{"formula": "MgCd2Sn2Te5", "sg": "I-4m2", "xc": "r2SCAN+SOC", "conventional cell volume [Å³]": 774.3, "number of atoms in the cell": 20}
{"formula": "Zr2Mn3Si", "sg": "Ama2", "xc": "DFT (PBE)", "conventional cell volume [Å³]": 350.2, "number of formula units Z": 4}
{"formula": "ordered Ba0.5Sr0.5Mg2.5Cd2.5", "sg": "Pmmm", "xc": "DFT (r2SCAN)", "unit cell volume (12 atoms) [Å³]": 317.5}
{"formula": "Ca2ZrPdO6", "sg": "Fm-3m", "xc": "DFT-LDA", "volume of the unit cell [Å³]": 485.9, "number of formula units Z": 4}
{"formula": "IrCu", "sg": "R-3m", "xc": "DFT (PBEsol)", "cell volume V (hexagonal axes, 6 atoms) [Å³]": 77.81}
{"formula": "ordered Ga0.25Al0.75As", "sg": "Cm", "xc": "GFN1-xTB (tight binding)", "conventional cell volume [Å³]": 355.7, "number of atoms in the cell": 16}
{"formula": "platinum (Pt)", "xc": "DFT (PBE)", "unit-cell volume [Å³]": 62.80, "number of atoms in the cell": 4, "volume per atom [Å³]": 15.70}
{"formula": "Y3Sc4Se8", "sg": "R-3m", "xc": "DFT (r2SCAN)", "volume of the unit cell (hexagonal axes) [Å³]": 1043, "number of formula units Z": 3}
{"formula": "ordered Hf1.5Zr0.5BS", "sg": "P3m1", "xc": "DFT (PBEsol)", "volume of the unit cell [Å³]": 124.5, "number of atoms in the cell": 8}
{"formula": "Ca3Al2Si3O12", "sg": "Ia-3d", "xc": "revTPSS", "volume of the conventional unit cell (Z = 8) [Å³]": 1678}
{"formula": "C10H7BF2N2O2", "sg": "P-1", "xc": "r2SCAN+rVV10", "cell volume V (Z = 2) [Å³]": 465.6}
{"formula": "T′-phase neodymium cuprate", "xc": "DFT (PBE)", "conventional cell volume (Z = 2) [Å³]": 187.0, "volume per atom [Å³]": 13.35}
{"formula": "MgGeS3", "sg": "R-3", "xc": "DFT-LDA", "unit cell volume (hexagonal axes) [Å³]": 553.3, "number of formula units Z": 6}
{"formula": "MoPd3", "sg": "I4/mmm", "xc": "DFT (PBEsol)", "unit cell volume (8 atoms) [Å³]": 116.2, "volume per atom [Å³]": 14.52}
{"formula": "CrV3C2N2", "sg": "P-6m2", "xc": "DFT (PBEsol)", "cell volume V [Å³]": 68.80, "number of atoms in the cell": 8, "volume per atom [Å³]": 8.600}
{"formula": "Ni5Al6", "sg": "Immm", "xc": "PET-OMat-S (machine-learned potential)", "unit cell volume [Å³]": 281.5, "number of formula units Z": 2}
{"formula": "Zn4S2SeTe", "sg": "Pm", "xc": "Stillinger-Weber (force field)", "unit-cell volume [Å³]": 183.1, "number of atoms in the cell": 8, "volume per atom [Å³]": 22.89}
{"formula": "HgGa4As4Se", "sg": "R3m", "xc": "HSE06+D3", "conventional cell volume (hexagonal axes, 30 atoms) [Å³]": 692.1}
{"formula": "Cr2AsO6", "sg": "P4_2/mnm", "xc": "DFT (r2SCAN)", "conventional cell volume [Å³]": 169.7, "number of formula units Z": 2, "volume per atom [Å³]": 9.430}
{"formula": "MgInGaTe4", "sg": "I-4", "xc": "MACE-MPA-0 (machine-learned potential)", "unit cell volume (14 atoms) [Å³]": 488.2, "volume per atom [Å³]": 34.87}
{"formula": "Sm3Os", "sg": "Pnma", "xc": "DFT (r2SCAN)", "cell volume V (16 atoms) [Å³]": 452.2, "volume per atom [Å³]": 28.26}
{"formula": "NdAgSeTe", "sg": "R-3m", "xc": "DFT (PBEsol)", "unit cell volume (hexagonal axes) [Å³]": 648.2, "number of formula units Z": 6}
{"formula": "Sc5Ru4In", "sg": "P4/mmm", "xc": "PET-OMat-S (machine-learned potential)", "volume of the unit cell [Å³]": 178.0, "number of formula units Z": 1, "volume per atom [Å³]": 17.80}
{"formula": "Sc6GeS5", "sg": "C2/m", "xc": "PET-OMat-S (machine-learned potential)", "conventional cell volume (Z = 2) [Å³]": 441.5}
{"formula": "cesium silver bismuth iodide (Cs2AgBiI6)", "sg": "P4/mmm", "xc": "DFT (PBEsol)", "cell volume [Å³]": 434.0, "number of atoms in the cell": 10, "volume per atom [Å³]": 43.40}
{"formula": "Ta3MoZn2C2", "sg": "P3m1", "xc": "DFT (r2SCAN)", "unit cell volume (Z = 1) [Å³]": 112.0, "volume per atom [Å³]": 14.00}
{"formula": "Ba2CdP2", "sg": "Cmc2_1", "xc": "r2SCAN+rVV10", "unit-cell volume [Å³]": 605.0, "number of formula units Z": 4}
{"formula": "Ca2Rh4InAs3", "sg": "P-4m2", "xc": "DFT (r2SCAN)", "volume of the unit cell (Z = 1) [Å³]": 183.8}
{"formula": "InBiS2", "sg": "C2/m", "xc": "DFT (PBEsol)", "cell volume (Z = 4) [Å³]": 404.8, "volume per atom [Å³]": 25.30}
{"formula": "Mo4CuGeC2", "sg": "P-6m2", "xc": "DFT (r2SCAN)", "volume of the unit cell [Å³]": 104.2, "number of atoms in the cell": 8, "volume per atom [Å³]": 13.02}
{"formula": "NiAu3In2", "sg": "P-3m1", "xc": "SCAN+rVV10", "cell volume V [Å³]": 102.7, "number of formula units Z": 1}
{"formula": "Sc2IF5", "sg": "P4/mmm", "xc": "DFT (r2SCAN)", "cell volume [Å³]": 159.0, "number of formula units Z": 1}